At the r²SCAN+rVV10 level, β′-NbRu (101) on top of tetragonal PbF₄ (001) (remark: this method failed a lab check: work of separation) shows an interface separation energy of 6.29 J/m².
According to r²SCAN+rVV10, trigonal La₂O₃ (0001) on top of hexagonal InGaO₃ (10-10), fit 2 has an interface separation energy of 1.10 J/m², a shortest interfacial contact distance of 1.93 Å and an interfacial dipole energy of -0.920 eV.